Calculated properties

BaYbSi4N7 (space group P63mc), at 300 K; r²SCAN; phonon frequency below which 50% of the heat is carried: 67 1/cm; phonon frequency below which 90% of the heat is carried: 211 1/cm
TbS (space group Fm-3m), at 300 K; r²SCAN; phonon frequency below which 50% of the heat is carried: 54 1/cm; phonon frequency below which 90% of the heat is carried: 80 1/cm